| Crystal | Method | Mean ACBN0 U_p of the most electronegative anion [eV] |
|---|---|---|
| cubic spinel zinc indate | PBEsol with ACBN0's U's | 7.5 |